Calculated properties

1. tetragonal Rb2TlTaO4 [I-4, #82]: r2SCAN meta-GGA mean Bader basin volume (Rb) 27.6 Å³, mean Bader basin volume (Tl) 31.1 Å³, mean Bader basin volume (Ta) 12.4 Å³, mean Bader basin volume (O) 19.7 Å³
2. hexagonal Mo2Mn3Fe [P63/mmc, #194]: r2SCAN meta-GGA mean Bader basin volume (Mo) 15.5 Å³, mean Bader basin volume (Mn) 11.4 Å³, mean Bader basin volume (Fe) 12.1 Å³
3. monoclinic Au6ZnGa2 [C2/m, #12]: r2SCAN meta-GGA mean Bader basin volume (Au) 20.3 Å³, mean Bader basin volume (Zn) 11.7 Å³, mean Bader basin volume (Ga) 13.2 Å³
4. triclinic C22H14O3 [P-1, #2]: r2SCAN+rVV10 mean Bader basin volume (C) 10.6 Å³, mean Bader basin volume (H) 6.4 Å³, mean Bader basin volume (O) 17.1 Å³